First-principles data

Crystal  Symmetry  Method  Result
W6RhNi  #200  PBEsol  conventional cell volume (8 atoms) 118.8 Å³; volume per atom 14.85 Å³
Ta4Nb  I4/m  r2SCAN  cell volume 180.4 Å³; number of atoms in the cell 10